DFT results

[r²SCAN] SiSn [R-3m]: average volume per atom = 27.1 Å3/atom
[GGA-PBE] tetragonal Ni₅PtBe₄ [P4/nmm, no. 129]: volumetric mass density = 8.87 g/cm^3, energy relative to the most stable decomposition products = 65 meV atom⁻¹, cohesive energy per atom = 4.80 eV atom⁻¹, DOS(EF) = 0.62 per eV per atom
[GGA-PBEsol] tetragonal ZrTaB₂ [P4/mmm, no. 123], cell parameters taken from ZrTaC₂: average nearest-neighbor distance ⟨dNN⟩ = 2.267 Å, average B-site bond length (6 nearest neighbors) = 2.272 Å
[r²SCAN+D4] orthorhombic mercury(II) bromide iodide (HgIBr) [Cmc2₁, no. 36]: average volume per atom = 37.2 Å3/atom
[SevenNet-0 (machine-learned potential)] rock-salt TiN [Fm-3m] (remark: without LO-TO splitting): maximum zone-center phonon frequency (no LO-TO splitting) = 491 cm^-1
[r²SCAN] tetragonal Ir₅Ga₄Sn(001) surface [I4mm, no. 107]: surface energy γ = 0.68 J/m2
[a study of an altermagnet's splitting in HSE06 (with r²SCAN+U's k-mesh correction)] tetragonal MnTaO₃F [P4₁, no. 76] (remark: from a coarse k-mesh): average altermagnetic splitting ⟨ΔE⟩ from HSE06 = 0.078 eV
[r²SCAN] cubic CsTlPdF₆ [F4̄3m, no. 216]: average volume per atom = 18.3 Å3/atom